Calculated properties

Dy2O2(SO4) (dysprosium oxysulfate) (C2/c), temp. 300 K by r2SCAN meta-GGA -> median mean free path of heat carriers 11 nm, median speed of heat-carrying phonons 2.2 km s⁻¹, median phonon lifetime (heat-carrying modes) 5.2 ps
Cu2HgSnTeS3 (Cm), temp. 300 K by r2SCAN meta-GGA -> median mean free path of heat carriers 46 nm, median speed of heat-carrying phonons 1.7 km s⁻¹, median phonon lifetime (heat-carrying modes) 24 ps
La2SiO5 (lanthanum oxyorthosilicate) (C2/c), temp. 300 K by r2SCAN meta-GGA -> median mean free path of heat carriers 11 nm, median speed of heat-carrying phonons 2.2 km s⁻¹, median phonon lifetime (heat-carrying modes) 4.7 ps
BiSe2 (bismuth diselenide) (C2/m), temp. 600 K by r2SCAN+rVV10 -> median mean free path of heat carriers 10 nm, median speed of heat-carrying phonons 1.5 km s⁻¹, median phonon lifetime (heat-carrying modes) 6.6 ps
Te2O5 (ditellurium pentoxide) (P2_1), temp. 300 K by r2SCAN meta-GGA -> median mean free path of heat carriers 51 nm, median speed of heat-carrying phonons 2.4 km s⁻¹, median phonon lifetime (heat-carrying modes) 20 ps
CeSF (P4/nmm), at 300 K by r2SCAN meta-GGA -> median mean free path of heat carriers 20 nm, median speed of heat-carrying phonons 2.6 km s⁻¹, median phonon lifetime (heat-carrying modes) 7.2 ps
Mn2CrGeS6 (R3), temp. 300 K by r2SCAN meta-GGA -> median mean free path of heat carriers 31 nm, median speed of heat-carrying phonons 2.9 km s⁻¹, median phonon lifetime (heat-carrying modes) 8.7 ps
SrCa2P2 (P-3m1), temp. 600 K by r2SCAN+rVV10 -> median mean free path of heat carriers 18 nm, median speed of heat-carrying phonons 3.1 km s⁻¹, median phonon lifetime (heat-carrying modes) 5.1 ps
CuZn2GaS4 (I-42m), at 300 K by r2SCAN meta-GGA -> median mean free path of heat carriers 310 nm, median speed of heat-carrying phonons 2.9 km s⁻¹, median phonon lifetime (heat-carrying modes) 100 ps
FeSn(BO3)2 (P-1), temp. 300 K by r2SCAN+U -> median mean free path of heat carriers 48 nm, median speed of heat-carrying phonons 3.7 km s⁻¹, median phonon lifetime (heat-carrying modes) 12 ps
Hf3Te2 (I4/mmm), temp. 300 K by r2SCAN+rVV10 -> median mean free path of heat carriers 39 nm, median speed of heat-carrying phonons 1.9 km s⁻¹, median phonon lifetime (heat-carrying modes) 17 ps
high-temperature monoclinic bismuth phosphate, temp. 600 K by r2SCAN meta-GGA -> median mean free path of heat carriers 6.3 nm, median speed of heat-carrying phonons 2.3 km s⁻¹, median phonon lifetime (heat-carrying modes) 2.9 ps
Li4Sr3Ge2N6 (C2/m), temp. 300 K by r2SCAN meta-GGA -> median mean free path of heat carriers 13 nm, median speed of heat-carrying phonons 2.7 km s⁻¹, median phonon lifetime (heat-carrying modes) 4.5 ps
CaNbSi2O7 (C2), at 600 K by r2SCAN meta-GGA -> median mean free path of heat carriers 3.8 nm, median speed of heat-carrying phonons 3.2 km s⁻¹, median phonon lifetime (heat-carrying modes) 1.1 ps
BaGa2GeSe6 (BGGSe) (P1), temp. 300 K by r2SCAN+rVV10 -> median mean free path of heat carriers 14 nm, median speed of heat-carrying phonons 1.8 km s⁻¹, median phonon lifetime (heat-carrying modes) 7.3 ps
AgScTe2O8 (Cmmm), at 300 K by r2SCAN meta-GGA -> median mean free path of heat carriers 15 nm, median speed of heat-carrying phonons 3.0 km s⁻¹, median phonon lifetime (heat-carrying modes) 4.8 ps